Computed values

Task: estimate the r2SCAN meta-GGA result for Li1 Rh6 Si4 [P6̄m2].
Answer: formation energy -0.81 eV/atom

Q: What does r²SCAN+rVV10 give for zinc silicon phosphide [P4̄m2]?
A: The formation energy is -0.35 eV/atom.
As measured, ZnSiP2 (I-42d) has a formation enthalpy of -123.9 kJ/mol, or -0.321 eV/atom.

Task: estimate the r2SCAN meta-GGA result for Nb1 O7 P1 Si1 [P2₁].
Answer: formation energy -2.73 eV/atom

Q: What does r²SCAN+D4 give for hexagonal Ge2Sb2Te5 [P-3m1]?
A: The formation energy is -0.08 eV/atom.
Measurements on it find a formation enthalpy of -96.16 kJ/mol (layered tetradymite-like, 298 K, silver-saturated, extrapolated from 455-505 K, EMF of galvanic cells).

Q: What does DFT-LDA give for Cu2 Ga1 Ti1 [Fm3̄m]?
A: The formation energy is -0.29 eV/atom.

Task: estimate the r2SCAN meta-GGA result for Ca1 In2 P2 [R3̄m].
Answer: formation energy -0.77 eV/atom

Q: What does r2SCAN meta-GGA give for Co2 Ga1 Ge2 [P3m1]?
A: The formation energy is -0.08 eV/atom.

Task: estimate the r2SCAN meta-GGA result for Ga1 Na1 O1 Se1 [P6₃/m].
Answer: formation energy -1.54 eV/atom

Task: estimate the r2SCAN meta-GGA result for Ca1 O6 Sr1 Te2 [P1].
Answer: formation energy -2.06 eV/atom

Task: estimate the r²SCAN+rVV10 result for C19 F5 Tl1 [P1] (no spin).
Answer: formation energy -0.53 eV/atom

Task: estimate the r2SCAN meta-GGA result for holmium(III) sulfide [R3̄].
Answer: formation energy -2.38 eV/atom

Task: estimate the AM05 result for La3 Li1 [Pm3̄m].
Answer: formation energy 0.16 eV/atom

Task: estimate the r²SCAN+SOC result for N2 Ta1 W1 Zr2 [P4mm].
Answer: formation energy -0.54 eV/atom

Task: estimate the r2SCAN meta-GGA result for Ba2HfZrO6 [P4/mmm].
Answer: formation energy -3.62 eV/atom

Q: What does r2SCAN meta-GGA give for Pb1 Rh3 Sr2 [R3̄m]?
A: The formation energy is -0.37 eV/atom.

Task: estimate the PBE+D3 result for Li1 Se4 Ta2 [P3̄m1].
Answer: formation energy -0.97 eV/atom

Q: What does r²SCAN+rVV10 give for Li3AgRe4O8F16 [P1]?
A: The formation energy is -2.31 eV/atom.

Task: estimate the r²SCAN+U result for cobalt manganite [I4₁/a].
Answer: formation energy -1.83 eV/atom

Task: estimate the r²SCAN+rVV10 result for Ba3 N1 P1 [P6₃/mmc].
Answer: formation energy -0.98 eV/atom

Task: estimate the r2SCAN meta-GGA result for F6 Mg1 Po1 [R3̄].
Answer: formation energy -2.88 eV/atom

Task: estimate the r2SCAN meta-GGA result for Na1 O6 Os1 Rb2 [Imm2].
Answer: formation energy -1.41 eV/atom

Task: estimate the r²SCAN+rVV10 result for Cd2 Cl6 Sr1 [P3̄1m].
Answer: formation energy -1.90 eV/atom

Task: estimate the r2SCAN meta-GGA result for filled skutterudite YbCo₄P₁₂.
Answer: formation energy -0.56 eV/atom

Task: estimate the r²SCAN+rVV10 result for Be1 Li2 O2 [P3̄m1].
Answer: formation energy -2.04 eV/atom